First-principles data

According to PBE, Li$_5$Mg$_3$ [Cmmm, no. 65] has a bulk modulus of 22 GPa. At the PET-OMAD-S (machine-learned potential) level, Sr$_2$TiSnO$_6$ [P4/mmm, no. 123] shows a lowest optical phonon at the zone centre (negative if imaginary) of -195.0 cm⁻¹. According to PBEsol, hexagonal zinc sulfide has a lattice constant a of 3.783 Å, a lattice constant c of 6.211 Å, a density of 4.203 g/cm³, a mean distance to the nearest neighbour of 2.320 Å, a shortest distance from Zn to its first shell of neighbours of 2.320 Å and a longest distance from Zn to its first shell of neighbours of 2.324 Å. Measurements on ZnS (P63mc) find a = 3.822, c = 6.26 Å (wurtzite, 300 K) and a density of 4.09 g/cm³ (wurtzite 2H, X-ray density). According to WC, TiV$_2$B$_6$ [R$\bar{3}$m, no. 166] (remark: doubtful: it includes the strain energy of another functional's geometry) has an energy of mixing from TiB2 and VB2 in the P6/mmm structure of 4.552 meV/atom.